{"formula": "LaIn0.625Sc0.375O3", "sg": "No. 62", "case": "random-alloy phase", "xc": "DFT (r2SCAN)", "average In–O nearest-neighbor distance [Å]": 2.17, "average Sc–O nearest-neighbor distance [Å]": 2.11}
{"formula": "BiFe0.125Al0.875O3", "sg": "No. 161", "case": "random-alloy phase", "xc": "r2SCAN+U", "average Fe–O nearest-neighbor distance [Å]": 2.01, "average Al–O nearest-neighbor distance [Å]": 1.93}